First-principles data

Compound  Space group  Theory  Result
Zn2GeTe4  No. 121  MACE-MPA-0 (machine-learned potential)  unit cell volume 446.4 Å³; number of atoms in the cell 14
manganese disulfide  No. 227  PET-OMat-S (machine-learned potential)  unit cell volume (Z = 16) 881.9 Å³
chalcopyrite copper aluminum diselenide  No. 122  DFT-LDA  unit cell volume (16 atoms) 339.2 Å³
BaCdTiSe4  No. 11  r²SCAN  unit cell volume 411.1 Å³; number of formula units Z 2; volume per atom 29.37 Å³
Na6Ba2SrTe6  No. 148  r²SCAN+rVV10  unit cell volume (hexagonal axes, 45 atoms) 1586 Å³
Mg3ZnS2Se2  No. 156  MACE-MPA-0 (machine-learned potential)  unit cell volume 195.0 Å³; number of formula units Z 1
MnCo4Ni8  C2/m  r²SCAN  unit cell volume 280.8 Å³; number of formula units Z 2; volume per atom 10.80 Å³
tungsten diarsenide  No. 139  GGA-PBEsol  unit cell volume (Z = 2) 106.0 Å³
SrRuNO2  No. 123  PET-OMat-S (machine-learned potential)  unit cell volume 62.13 Å³; number of atoms in the cell 5; volume per atom 12.43 Å³
W4GaGeC2  No. 187  GGA-PBEsol  unit cell volume (Z = 1) 105.0 Å³; volume per atom 13.12 Å³
monoclinic molybdenum dioxide  No. 14  r²SCAN+rVV10  unit cell volume 130.6 Å³; number of atoms in the cell 12
TiIrAl  No. 62  r²SCAN  unit cell volume 184.9 Å³; number of formula units Z 4; volume per atom 15.41 Å³